First-principles data

TiTaRe2 (Pmmm, no. 47) by r2SCAN+SOC → unit cell volume 62.36 Å³, number of formula units Z 1
Ba2EuAsO6 (Fm-3m, no. 225) by DFT-r2SCAN → unit cell volume (Z = 4) 566.4 Å³